According to PBE, OsTh2Te in No. 194 has a volume of the conventional unit cell of 235.2 Å³ and a number of formula units Z of 2.

At the r²SCAN level, Fe2Sc2Br in No. 194 shows a volume of the unit cell (10 atoms) of 189.1 Å³.

According to r2SCAN+rVV10, Al3ReY2 in No. 166 has a unit cell volume (hexagonal axes, 18 atoms) of 346.3 Å³.

According to PBEsol, MnFe in No. 221 has a unit-cell volume of 21.57 Å³ and a number of formula units Z of 1.

At the r2SCAN+rVV10 level, GaInS3 in No. 36 shows a conventional cell volume (20 atoms) of 445.6 Å³.

At the PET-OMat-S (machine-learned potential) level, Ga2CoZr in No. 63 shows a conventional cell volume (Z = 4) of 248.9 Å³ and a volume per atom of 15.56 Å³.

According to PET-MAD-S 1.6 (machine-learned potential), MgZn6Y2 in No. 164 has a conventional cell volume of 168.1 Å³, a number of formula units Z of 1 and a volume per atom of 18.68 Å³.

At the rev-vdW-DF2 level, Gd3Ga5O12 in Ia-3d shows a cell volume (160 atoms) of 1925 Å³.

At the PBE+D3 level, BiNaF2Br2 in No. 99 shows a volume of the unit cell (Z = 1) of 118.9 Å³ and a volume per atom of 19.82 Å³.

According to PBEsol, Al2Ba3O6 in No. 139 has a unit cell volume of 319.4 Å³, a number of atoms in the cell of 22 and a volume per atom of 14.52 Å³.

According to PBE+D3, Li2AgNaS2 in No. 115 has a unit cell volume (6 atoms) of 108.3 Å³ and a volume per atom of 18.05 Å³.

At the PBEsol level, Sn2PbCd2S5 in C2/m shows a unit cell volume (Z = 2) of 452.4 Å³ and a volume per atom of 22.62 Å³.